Simulation summary

Na2 O7 Sb4 [C2/c] by r2SCAN → cell volume 953.7 Å³, number of formula units Z 4, volume per atom 18.34 Å³
Ti-V-Mo compound TiVMo2 [F-43m] by r2SCAN → volume of the conventional unit cell 245.0 Å³, number of formula units Z 4
Ge4 Pb1 Si7 [Cm] by SevenNet-0 (machine-learned potential) → cell volume V 556.3 Å³, number of formula units Z 2
Bi1 O4 Sb1 [I41/a] by HSE06 → unit cell volume (Z = 4) 325.6 Å³, volume per atom 13.57 Å³
CaTiO3 [P63/mmc] by r2SCAN → volume of the unit cell (30 atoms) 354.9 Å³
gallium oxide GaO [Immm] by HSE06 → unit-cell volume (Z = 4) 108.3 Å³
barium yttrium fluoride Ba13Y6F43 [R3] by r2SCAN → unit cell volume (hexagonal axes) 3043 Å³, number of formula units Z 3
titanium palladium sulfide TiPdS2 [P-6m2] by OFR2 → unit cell volume (Z = 1) 70.19 Å³, volume per atom 17.55 Å³
AgAlTe2 [Amm2] by PBEsol → conventional cell volume 970.9 Å³, number of formula units Z 8
calcium lanthanum telluride Ca3La2Te6 [R-3m] by r2SCAN+rVV10 → volume of the unit cell (hexagonal axes, Z = 3) 1170 Å³
Nb-Mo compound NbMo2 [P-3m1] by LDA → cell volume 47.35 Å³, number of atoms in the cell 3, volume per atom 15.78 Å³
matlockite-type BiOBr by optB88-vdW → cell volume V 129.4 Å³, number of formula units Z 2